DFT results

[r2SCAN, Reuss's bound at 300 K] tetragonal zinc(II) sulfate (ZnSO4) [#82]: Reuss bulk modulus KR at room temperature (r2SCAN) = 17.6 GPa